r2SCAN+rVV10 predicts that Cs₂Th₂S₅ (Cmce) has an energy spacing of the two uppermost valence bands of 0.00 eV. r2SCAN+rVV10 predicts that (C₄H₄N₂)(C₆H₂O₂F₄) (P-1) has an energy spacing of the two uppermost valence bands of 0.91 eV. r²SCAN predicts that RbCdAsO₄ (R-3) has an energy spacing of the two uppermost valence bands of 0.06 eV. r2SCAN+rVV10 predicts that KLaS2 (P63/mmc) has an energy spacing of the two uppermost valence bands of 0.00 eV.